{"compound": "Eu2Pd6Si", "space_group": "R-3m", "system": "(20-25) surface", "method": "r²SCAN", "work function [eV]": 3.89}
{"compound": "Cd2Sn2SbAs3", "space_group": "C2", "system": "(001) surface, top layer Cd, then As", "method": "r2SCAN+rVV10", "work function [eV]": 4.91}
{"compound": "antiperovskite Mn3PdN", "space_group": "Pm-3m", "system": "(100) surface, ending in MnPd over Mn2N", "method": "r²SCAN", "work function [eV]": 4.34}
{"compound": "WNi4P16", "space_group": "C2/c", "system": "(100) surface, top layer P, then P and 2 Ni", "method": "r²SCAN", "work function [eV]": 5.32}
{"compound": "BaAg2VS4", "space_group": "I222", "system": "(011) surface, top layer a half-occupied layer of Ba, then S", "method": "r²SCAN", "work function [eV]": 3.34}
{"compound": "Li2MgIr", "space_group": "P-43m", "system": "(111) surface, top layer a half-occupied layer of Li, then LiMg3", "method": "r²SCAN", "work function [eV]": 3.26}
{"compound": "Co5Ni", "space_group": "P-3m1", "system": "(11-20) surface", "method": "r²SCAN", "work function [eV]": 4.88}
{"compound": "TbPdAl", "space_group": "P-62m", "system": "(0001) surface, ending in Tb3Pd over Pd2Al3", "method": "r²SCAN", "work function [eV]": 3.40}
{"compound": "Ca3Zn2Al4", "space_group": "C2/m", "system": "(100) surface, top layer Al, then Al", "method": "r²SCAN", "work function [eV]": 3.72}
{"compound": "VRh5", "system": "(010)-oriented slab, about 11 Å thick, with Ru for the outermost Rh", "method": "HSE", "work function [eV]": 4.60}
{"compound": "Sr2MgAu4Al3", "space_group": "P-4m2", "system": "(100) surface, top layer SrAu2Al2, then SrMgAu2Al", "method": "r²SCAN", "work function [eV]": 3.69}
{"compound": "Nb5Si3", "space_group": "P63/mcm", "system": "(0001) surface", "method": "r²SCAN", "work function [eV]": 3.61}
{"compound": "Ba5Al5Si", "space_group": "P-6m2", "system": "(10-10) surface, top layer a half-occupied layer of Ba, then Al", "method": "r²SCAN", "work function [eV]": 2.09}
{"compound": "Ba5ZnIn2", "space_group": "Pbam", "system": "(010) surface, 14.1 Å film", "method": "r2SCAN+SOC", "work function [eV]": 2.03}
{"compound": "Ti5Si4", "space_group": "Pnma", "system": "(031) surface", "method": "r²SCAN", "work function [eV]": 4.17}
{"compound": "La5Bi2O12", "space_group": "C2/m", "system": "(100) surface, top layer LaBi2O4, then 2 O", "method": "r²SCAN", "work function [eV]": 4.42}